Computed values

Calculations on InZnON in Pca2<sub>1</sub>, #29 with DFT-r2SCAN yield an isochoric heat capacity (50 K) of 17.2 J/(mol K), an isochoric heat capacity (100 K) of 37.6 J/(mol K), an isochoric heat capacity (200 K) of 64.4 J/(mol K), an isochoric heat capacity (298 K) of 79.2 J/(mol K), an isochoric heat capacity (600 K) of 93.6 J/(mol K) and an isochoric heat capacity (1000 K) of 97.6 J/(mol K).